Task: estimate the r²SCAN result for monoclinic N3 Ti4 (space group C2/m, No. 12).
Answer: states at the Fermi level per eV per atom of its element (Ti 3d) 0.57 and states at the Fermi level per eV per atom of its element (N 2p) 0.070

Task: estimate the HSE06 result for rhombohedral Ta1 W4 (space group R-3m, No. 166) (biaxially strained by +1% in the (11-20) plane).
Answer: calculated band gap 0.00 eV

Task: estimate the r2SCAN+rVV10 result for orthorhombic Cu1 Pu2 Rb1 Se4 (space group Cmcm, No. 63).
Answer: distance to the next valence band of its spin 0.03 eV

Task: estimate the r2SCAN+rVV10 result for a-Si-P-Al-O (cation ratio Si:P:Al = 59:27:14) (remark: a learned potential made the glass; this method failed its lab check; its conductivities tend to be low).
Answer: Allen-Feldman thermal conductivity (100 K) 0.433 W/(m K), Allen-Feldman thermal conductivity (150 K) 0.595 W/(m K), Allen-Feldman thermal conductivity (200 K) 0.709 W/(m K), Allen-Feldman thermal conductivity (250 K) 0.791 W/(m K), Allen-Feldman thermal conductivity (400 K) 0.942 W/(m K) and Allen-Feldman thermal conductivity (500 K) 0.998 W/(m K)

Q: What does r2SCAN+rVV10 give for Cs2MgZn2S4 (space group C2/m)?
A: The field gradient Vzz (Cs) is -9.78 ×10²¹ V/m², the field gradient's asymmetry (Cs) is 0.35, the quadrupole coupling size (Cs) is 0.811 MHz, the highest NQR line (Cs) is 0.172 MHz, the field gradient Vzz (Mg) is 2.50 ×10²¹ V/m² and the field gradient's asymmetry (Mg) is 0.16.

Q: What does r²SCAN give for a dilute Cr solute in rutile RuO2 (remark: it replaces Ru)?
A: The heat of solution at saturation is 0.19 eV, the change of volume is -2.6 Å³ per solute atom and the solute moment is 2.1 μB.

Task: estimate the r2SCAN+rVV10 with HSE06 band edges result for an O self-interstitial in orthorhombic O7 S1 Te2 (space group Pmn21, No. 31) (optimal growth conditions for forming the defect) (remark: The perfect crystal gains by a distortion that a defect or a carrier set off in another calculation, so it is probably unstable at 0 K, and these numbers are for the undistorted form).
Answer: formation energy with Fermi level at valence band top (charge +1) 1.68 eV, formation energy with Fermi level at valence band top (charge 0) 2.77 eV and formation energy with Fermi level at valence band top (charge -2) 6.08 eV

Task: estimate the HSE06 + spin-orbit coupling result for electrons in monoclinic Bi1 O4 Te1 (space group C2, No. 5).
Answer: highest power factor over relaxation time (with a coefficient of at least 100 microvolt per K, 300 K) 6.5 ×10¹⁰ W/(m K² s)